First-principles data

Nb4GeSn3 [P-43m]
functional: HSE06 hybrid DFT
unit cell volume (8 atoms): 233.7 Å³

Ca2BiMnO6 [No. 36]
functional: r2SCAN meta-GGA
unit-cell volume: 580.0 Å³
number of formula units Z: 4

LaCoPbGeSi [Imm2]
functional: mBEEF
unit cell volume: 201.3 Å³
number of atoms in the cell: 10

Ga3Al3N5As [No. 156]
functional: GGA-PBEsol
conventional cell volume: 149.2 Å³
number of formula units Z: 1

VPt8 [No. 139]
functional: HISS
cell volume: 263.6 Å³
number of formula units Z: 2

FeNi4Zn3 [No. 123]
functional: SevenNet-l3i5 (machine-learned potential)
volume of the conventional unit cell (Z = 1): 95.28 Å³

RuNb2O5 [No. 44]
functional: r2SCAN meta-GGA
conventional cell volume (16 atoms): 235.8 Å³
volume per atom: 14.74 Å³

Cd2ZnSeTe2 [No. 44]
functional: GGA-PBE
unit-cell volume: 381.5 Å³
number of atoms in the cell: 12

Ba2LaNbO6 [C2/m]
functional: GGA-PBEsol
conventional cell volume: 317.8 Å³
number of formula units Z: 2
volume per atom: 15.89 Å³

TiTe2 [No. 194]
functional: DFT-LDA
volume of the conventional unit cell: 151.6 Å³
number of formula units Z: 2

Ti2Te2S [No. 164]
functional: rev-vdW-DF2
volume of the unit cell (5 atoms): 108.3 Å³
volume per atom: 21.66 Å³

YNi2Sn2 [P4/nmm]
functional: r2SCAN meta-GGA
cell volume: 190.8 Å³
number of formula units Z: 2

L21 Pd2MnIn
functional: r2SCAN meta-GGA
volume of the conventional unit cell (16 atoms): 259.2 Å³

Sc2AlInO6 [No. 146]
functional: GGA-PBEsol
unit cell volume (hexagonal axes): 330.4 Å³
number of formula units Z: 3

orthorhombic tridymite (SiO2) [C2221]
functional: r2SCAN meta-GGA
cell volume: 357.7 Å³
number of atoms in the cell: 24
volume per atom: 14.91 Å³

Nb6VZn [No. 139]
functional: GGA-PBEsol
volume of the unit cell (16 atoms): 265.4 Å³
volume per atom: 16.59 Å³

SrZrRh2 [No. 123]
functional: r2SCAN meta-GGA
unit cell volume (4 atoms): 81.12 Å³
volume per atom: 20.28 Å³

K4Pr3NpS8 [No. 166]
functional: r²SCAN+rVV10
conventional cell volume (hexagonal axes, Z = 3): 1330 Å³

AgCu2Sn [No. 160]
functional: GGA-PBEsol
cell volume V (hexagonal axes): 370.9 Å³
number of formula units Z: 6

B3N3Cl6 [No. 146]
functional: r²SCAN+rVV10
unit-cell volume (hexagonal axes): 654.5 Å³
number of formula units Z: 3

SrGd2HfO6 [No. 36]
functional: r2SCAN meta-GGA
unit cell volume (40 atoms): 606.4 Å³
volume per atom: 15.16 Å³

Be2Ge2Sb3P [C2]
functional: r2SCAN meta-GGA
unit cell volume: 370.6 Å³
number of formula units Z: 2

W4Mo2C3Si3 [No. 156]
functional: DFT-LDA
unit cell volume (Z = 1): 146.2 Å³

BaPdBi [No. 198]
functional: GGA-PBEsol
unit-cell volume (Z = 4): 373.6 Å³

Li3Al [Fm-3m]
functional: HSE06 hybrid DFT
cell volume V (16 atoms): 269.0 Å³
volume per atom: 16.82 Å³

La9Rh2Te8 [No. 166]
functional: r2SCAN meta-GGA
unit-cell volume (hexagonal axes, Z = 3): 1840 Å³

YZnPb [P63/mmc]
functional: r²SCAN+rVV10+SOC
volume of the conventional unit cell (Z = 4): 282.9 Å³
volume per atom: 23.58 Å³

LiCrTe2 [No. 164]
functional: r²SCAN+rVV10
volume of the conventional unit cell (4 atoms): 92.40 Å³

KLaSi2O6 [Fm-3m]
functional: BEEF-vdW
unit cell volume: 404.7 Å³
number of atoms in the cell: 40

CsInBiH [No. 156]
functional: rev-vdW-DF2
unit-cell volume (4 atoms): 132.7 Å³

Y3Ru2Zn [No. 123]
functional: r2SCAN meta-GGA
unit cell volume: 123.8 Å³
number of formula units Z: 1

MnRh2Cd4 [No. 123]
functional: r2SCAN meta-GGA
volume of the unit cell: 129.9 Å³
number of atoms in the cell: 7
volume per atom: 18.56 Å³